Ti3Sn2O10 in P1
functional: TASK
computed TASK lowest direct band gap minus fundamental band gap: 0.00 eV